Simulation summary

Formula  Symmetry  Method  Onset of direct absorption at 1 per μm [eV]  Computed onset above band gap [eV]  Onset of direct absorption at 10 per μm [eV]  Direct absorption at 589 nm [per μm]  Efficiency of an ideal solar cell 0.5 μm thick by direct absorption [%]
Ba$_{3}$TiNb$_{4}$O$_{15}$  Pc  r²SCAN shifted to the HSE06 gap  4.41  0.71  4.75  0.00  0.0